First-principles data

formula; space group; method; result
HT-LiCoO2; -; DFT-PBEsol; "volume of the unit cell (hexagonal axes) 94.80 Å³; number of formula units Z 3"
SrCaCd4Sb4; P-3m1; DFT-PBEsol; "volume of the unit cell 288.0 Å³; number of formula units Z 1"
Na2PdO2; Cmc21; r²SCAN0; "volume of the unit cell (20 atoms) 251.9 Å³; volume per atom 12.60 Å³"
Li4Mn2ZnGeAs2; Imm2; DFT-r2SCAN; "volume of the unit cell 335.6 Å³; number of formula units Z 2"